Computed values

compound; space group; theory; result
BaMgCuSn2; I-4m2, no. 119; r2SCAN; states at the Fermi level 0.27 per eV per atom
Sc2(CN2)3; C2/m; r2SCAN; "gap slope with pressure -1.5 meV/GPa; computed gap slope with log volume 0.16 eV; computed least direct gap slope with log volume -1.24 eV; hydrostatic bulk modulus 111 GPa"